Simulation summary

PoTe2 (space group #164)
functional: r²SCAN+D4
E_f: -0.02 eV/atom

InGaS2Se (space group Cm)
functional: MS2
remark: doubtful: it includes the strain energy of another functional's geometry
E_f: -0.62 eV/atom

Co2FeSe4 (space group #8)
functional: r2SCAN
E_f: -0.28 eV/atom

BaPd3P2 (space group C2/m)
functional: r2SCAN
E_f: -0.78 eV/atom

Nb4Re (space group #166)
functional: r2SCAN
E_f: -0.20 eV/atom

Ta3MnS8 (space group #166)
functional: rVV10
E_f: -1.01 eV/atom

Li2SnF6 (space group #146)
functional: LDA
remark: doubtful: it includes the strain energy of another functional's geometry
E_f: -2.90 eV/atom

Rh3In3Ge4 (space group #229)
functional: r2SCAN
E_f: -0.40 eV/atom

SmAlGe (space group #109)
functional: r2SCAN
E_f: -0.76 eV/atom

thortveitite-type Mn2P2O7 (space group C2/m)
functional: r²SCAN+rVV10
E_f: -2.38 eV/atom

MgC2 (space group #136)
functional: LDA
E_f: 0.52 eV/atom
observed: formation enthalpy = 21 kcal/mol (298 K)

InNbO4 (space group #119)
functional: RPA@r²SCAN
E_f: -2.33 eV/atom

Sr2AuZn2 (space group #12)
functional: r2SCAN
E_f: -0.45 eV/atom

Rh2SiAs (space group #26)
functional: r2SCAN
E_f: -0.71 eV/atom

Mg4ZnO5 (space group I4/m)
functional: HSE06
E_f: -2.52 eV/atom

Ca2RuIr3Ga4 (space group #115)
functional: r2SCAN
E_f: -0.56 eV/atom